Simulation summary

Q: What does DFT-PBE give for Sc3CoC4 (Immm)?
A: The unit-cell volume is 177.7 Å³ and the number of formula units Z is 2.

Q: What does DFT-r2SCAN give for SrCdBi2 (I4/mmm)?
A: The unit-cell volume (16 atoms) is 508.6 Å³ and the volume per atom is 31.79 Å³.

Q: What does DFT-r2SCAN give for TiNbW2Al12 (I4/mmm)?
A: The unit-cell volume is 487.0 Å³ and the number of atoms in the cell is 32.

Task: estimate the r2SCAN+rVV10 result for MoVSe2Te2 (P3m1).
Answer: unit-cell volume 138.8 Å³ and number of formula units Z 1

Q: What does DFT-PBEsol give for Hf3Ti3CN5 (P2/m)?
A: The unit-cell volume is 126.6 Å³ and the number of atoms in the cell is 12.

Task: estimate the DFT-PBEsol result for LiSbTe2 (Pmma).
Answer: unit-cell volume (8 atoms) 219.3 Å³

Task: estimate the r2SCAN+rVV10 result for PdTl2As (R3m).
Answer: unit-cell volume (hexagonal axes, 12 atoms) 305.2 Å³

Q: What does DFT-r2SCAN give for magnesium orthostannate (Cmc2_1)?
A: The unit-cell volume (28 atoms) is 297.9 Å³ and the volume per atom is 10.64 Å³.

Task: estimate the DFT (LDA) result for 6H-cadmium iodide (P3m1).
Answer: unit-cell volume 307.7 Å³, number of atoms in the cell 9 and volume per atom 34.18 Å³

Task: estimate the r2SCAN+rVV10 result for Rb2HoTmS4 (P2/m).
Answer: unit-cell volume 210.4 Å³ and number of formula units Z 1

Q: What does DFT (LDA) give for W2ZnSi3 (P4mm)?
A: The unit-cell volume (6 atoms) is 81.32 Å³.

Task: estimate the DFT-r2SCAN result for GdPtP (P-6m2).
Answer: unit-cell volume 58.26 Å³, number of atoms in the cell 3 and volume per atom 19.42 Å³

Q: What does r2SCAN+rVV10 give for PtSeS (C2/m)?
A: The unit-cell volume (Z = 4) is 243.2 Å³.

Task: estimate the r2SCAN+rVV10 result for Bi2WTe5 (C2).
Answer: unit-cell volume (64 atoms) 2083 Å³ and volume per atom 32.54 Å³

Task: estimate the DFT-r2SCAN result for Ba3Cu4Sb4 (C2/m).
Answer: unit-cell volume (22 atoms) 589.8 Å³

Q: What does DFT-r2SCAN give for LiLa(CO3)2 (C2/c)?
A: The unit-cell volume is 452.8 Å³ and the number of atoms in the cell is 40.

Q: What does DFT-r2SCAN give for AlTi6O3 (P-3m1)?
A: The unit-cell volume is 125.0 Å³ and the number of atoms in the cell is 10.

Task: estimate the PBE+U result for Fe4Mn3SnO12 (C2/m).
Answer: unit-cell volume 429.2 Å³ and number of formula units Z 2

Q: What does PBEsol+D3 give for TlInPAs (Pmm2)?
A: The unit-cell volume is 107.9 Å³ and the number of formula units Z is 1.

Q: What does rVV10 give for C4H6As10 (P2_1/c)?
A: The unit-cell volume is 718.6 Å³ and the number of atoms in the cell is 40.

Task: estimate the DFT-r2SCAN result for Sr3Ga4 (Immm).
Answer: unit-cell volume 403.5 Å³ and number of formula units Z 2

Q: What does DFT-r2SCAN give for Sr3Sn4O5Se6 (Cm)?
A: The unit-cell volume is 969.8 Å³, the number of formula units Z is 2 and the volume per atom is 26.94 Å³.

Task: estimate the DFT-r2SCAN result for LiLuTe2 (P-3m1).
Answer: unit-cell volume 111.0 Å³ and number of formula units Z 1

Task: estimate the DFT-r2SCAN result for TiRuCu (I4mm).
Answer: unit-cell volume (Z = 2) 82.53 Å³